Formula & Symmetry & Method & Result \\
\hline
Mg32Si15Sb & Im-3m & r²SCANh & conventional cell volume 2053 Å³; number of atoms in the cell 96; volume per atom 21.39 Å³ \\
cubic barium difluoride & - & DFT (PBEsol) & conventional cell volume 230.5 Å³; number of formula units Z 4 \\